Calculated properties

r2SCAN+rVV10 gives C13H9BrN2 (space group P-1) an effective hole mass along a direction 12 degrees from the crystallographic b axis of 0.64 m_e, an effective mass of holes at 15° to the a-axis of 4.0 m_e and a hole effective mass at 7 degrees from the direction perpendicular to the ab plane of 16 m_e.

r2SCAN+rVV10 predicts that C<sub>11</sub>H<sub>13</sub>N<sub>5</sub>O<sub>5</sub> (space group #1) has an effective mass of holes at 4° to the a-axis of 2.0 m_e and an effective hole mass along a direction 8 degrees from the crystallographic b axis of 19 m_e.

r2SCAN+rVV10 gives UMn<sub>2</sub>Tl<sub>3</sub>Se<sub>6</sub> (space group #12) an effective mass of holes at 6° to the a-axis of 0.54 m_e, a hole mass along the b-axis of 0.79 m_e and a hole effective mass at 6 degrees from the direction perpendicular to the ab plane of 2.1 m_e.

r²SCAN gives Yb(CO<sub>3</sub>)(OH) (space group #19) a m<sub>h</sub>* (∥ a) of 5.7 m_e, a hole mass along the b-axis of 27 m_e and a hole effective mass along c of 27 m_e.

r2SCAN+rVV10 predicts that Pu<sub>2</sub>TlK<sub>3</sub>Se<sub>6</sub> (space group #12) has an effective mass of holes at 11° to the a-axis of 1.6 m_e, a hole mass along the b-axis of 2.5 m_e and a hole effective mass at 11 degrees from the direction perpendicular to the ab plane of 12 m_e.

r2SCAN+rVV10 predicts that Cs2AmCl6 (space group I4/mmm) has a m* of holes parallel to the (001) plane of 1.8 m_e and a hole effective mass along c of 3.6 m_e.

r2SCAN+rVV10 gives C<sub>7</sub>H<sub>7</sub>IO (space group #29) a hole effective mass along c of 1.6 m_e, a m<sub>h</sub>* (∥ a) of 19 m_e and a hole mass along the b-axis of 20 m_e.

r2SCAN+rVV10 predicts that RuRbCl<sub>6</sub> (space group #66) has a hole effective mass along c of 2.2 m_e, a m<sub>h</sub>* (∥ a) of 2.8 m_e and a hole mass along the b-axis of 7.2 m_e.

r²SCAN gives SrB<sub>2</sub>S<sub>4</sub> (space group #9) a hole effective mass at 15° from [101] of 1.4 m_e, a hole mass along the b-axis of 1.6 m_e and a hole effective mass at 10° from [10−1] of 4.3 m_e.

r²SCAN gives VBa<sub>2</sub>Se<sub>3</sub>F<sub>2</sub> (space group #62) a m<sub>h</sub>* (∥ a) of 11 m_e, a hole effective mass along c of 16 m_e and a hole mass along the b-axis of 49 m_e.

r2SCAN+rVV10 predicts that ordered Mg<sub>0.5</sub>Hg<sub>0.5</sub>Se<sub>0.5</sub>S<sub>0.5</sub> (space group #160) has a m* of holes parallel to the (001) plane of 0.51 m_e and a hole effective mass along c of 5.9 m_e.

r2SCAN+rVV10 predicts that Bi<sub>2</sub>PdRb<sub>2</sub> (space group #63) has a hole effective mass along c of 0.79 m_e, a m<sub>h</sub>* (∥ a) of 1.5 m_e and a hole mass along the b-axis of 2.2 m_e.

r²SCAN gives TiYKO<sub>4</sub> (space group #57) a hole effective mass along c of 1.3 m_e and a hole mass along the b-axis of 4.2 m_e.

r2SCAN+rVV10 gives SnAg<sub>2</sub>BaTe<sub>3</sub>S (space group #1) a hole effective mass at 17° from [011] of 0.28 m_e, a hole effective mass m<sub>h</sub>* at 12° from the (100) normal of 0.61 m_e and a hole effective mass at 18° from [1−11] of 1.1 m_e.

r²SCAN predicts that Rh<sub>4</sub>La<sub>4</sub>O<sub>11</sub> (space group #6) has a hole mass along the b-axis of 0.098 m_e, an effective mass of holes at 8° to the a-axis of 3.6 m_e and a hole effective mass at 8 degrees from the direction perpendicular to the ab plane of 8.7 m_e.

r²SCAN predicts that Fr2Pb2Ge2O7 (space group P-3m1) has a m* of holes parallel to the (001) plane of 3.6 m_e and a hole effective mass along c of 46 m_e.

r²SCAN predicts that AlZnNaF<sub>6</sub> (space group #163) has a m* of holes parallel to the (001) plane of 14 m_e.

r2SCAN+rVV10 predicts that HgBeTe2 (space group Pna21) has a m<sub>h</sub>* (∥ a) of 0.54 m_e, a hole mass along the b-axis of 0.59 m_e and a hole effective mass along c of 1.0 m_e.

r2SCAN+U+rVV10 predicts that MnAlCl5 (space group C2/c) has a hole mass 3° off the c-axis of 1.9 m_e, a hole effective mass m<sub>h</sub>* at 3° from the (100) normal of 16 m_e and a hole mass along the b-axis of 19 m_e.

r²SCAN gives RhO(OH) (space group Pmn21) a hole effective mass along c of 1.3 m_e, a m<sub>h</sub>* (∥ a) of 3.7 m_e and a hole mass along the b-axis of 5.1 m_e.

r2SCAN+rVV10 predicts that chloraluminite (AlCl3·6H2O) has a m* of holes parallel to the (001) plane of 6.7 m_e and a hole effective mass along c of 2.1 m_e.

r²SCAN predicts that Cu<sub>2</sub>SiO<sub>3</sub> (space group #44) has a hole effective mass along c of 4.9 m_e, a m<sub>h</sub>* (∥ a) of 5.1 m_e and a hole mass along the b-axis of 5.3 m_e.

r²SCAN predicts that TaYbSr<sub>2</sub>O<sub>6</sub> (space group #14) has an effective mass of holes along c* of 7.7 m_e and a hole mass along the b-axis of 25 m_e.

r²SCAN predicts that BeCdO<sub>2</sub> (space group #122) has a m* of holes parallel to the (001) plane of 2.1 m_e and a hole effective mass along c of 6.3 m_e.

r2SCAN+U gives tetragonal spinel Mn<sub>2</sub>CoO<sub>4</sub> a m* of holes parallel to the (001) plane of 6.2 m_e and a hole effective mass along c of 2.0 m_e.

r²SCAN predicts that Cu<sub>2</sub>BaGe<sub>2</sub>O<sub>7</sub> (space group #62) has a hole effective mass along c of 5.1 m_e, a hole mass along the b-axis of 14 m_e and a m<sub>h</sub>* (∥ a) of 42 m_e.

r2SCAN+rVV10 gives CuLaCl<sub>4</sub> (space group #141) a m* of holes parallel to the (001) plane of 4.0 m_e and a hole effective mass along c of 10 m_e.

r2SCAN+U predicts that Ga<sub>2</sub>InCeI<sub>6</sub> (space group #146) has a m* of holes parallel to the (001) plane of 0.64 m_e and a hole effective mass along c of 1.8 m_e.

r²SCAN predicts that Ti2GeO6 (space group P42/mnm) has a m* of holes parallel to the (001) plane of 1.6 m_e and a hole effective mass along c of 2.3 m_e.

r2SCAN+U+rVV10 predicts that NaCaMnBr5 (space group C2/c) has an effective hole mass m<sub>h</sub> parallel to [101] of 1.6 m_e, a hole effective mass at 8° from [10−1] of 16 m_e and a hole mass along the b-axis of 17 m_e.

r²SCAN gives TaHfLaO<sub>6</sub> (space group #163) a m* of holes parallel to the (001) plane of 2.8 m_e and a hole effective mass along c of 1.8 m_e.

r2SCAN+rVV10 gives C<sub>10</sub>H<sub>6</sub>BrNO<sub>2</sub> (space group #2) a hole effective mass at 8° from [1−1−1] of 2.4 m_e, an effective mass of holes at 16° to the a-axis of 4.5 m_e and a hole effective mass at 10° from [01−1] of 17 m_e.